Cs2HgSBr6 in No. 139 / r2SCAN+rVV10 / unit cell volume 686.6 Å³ / number of formula units Z 2